Simulation summary

compound	space group	case	functional	remark	metastable charge-state transition level (+/0) referenced to the VBM [eV]	metastable charge-state transition level (+/0) under the CBM [eV]
beta-gallia	C2/m	(H_{i} + V_{Ga}) complex	HSE	the host may rearrange around v_Ga–H_i(+1); v_Ga–H_i can rearrange into a lower defect	1.96	2.22